Simulation summary

| Formula | Space group | Case | Method | Result |
|---|---|---|---|---|
| V3B2 | P4/mbm, tetragonal | - | PBEsol | electron-phonon resistivity at 300 K along the direction of highest conductivity 6.62 μΩ cm; ratio of the largest to the smallest principal resistivity 1.69; Ziman resistivity ρ_e-ph at T = 77 K 0.32 μΩ cm; temperature coefficient of the phonon-limited resistivity at 300 K 0.482 % per K; electron momentum relaxation time at 300 K (Drude model) 31.7 fs; ħω_p (PBEsol) 4.11 eV |
| ZnMg2Sc | Pmma, orthorhombic | spin-orbit: if heavy | r2SCAN | electron-phonon resistivity at 300 K along the direction of highest conductivity 27.07 μΩ cm; ratio of the largest to the smallest principal resistivity 1.12; phonon contribution to the resistivity at 77 K from Ziman's formula with the r2SCAN functional and any spin-orbit coupling (SOC) correction 4.79 μΩ cm; relative increase in electron-phonon resistivity with temperature at 300 K in r²SCAN (spin-orbit correction included, if any) 0.359 % per K; r2SCAN Drude scattering time τ of electrons at 300 K, including any SOC correction 10.3 fs; r²SCAN intraband plasma frequency with spin-orbit coupling correction, if any 4.10 eV |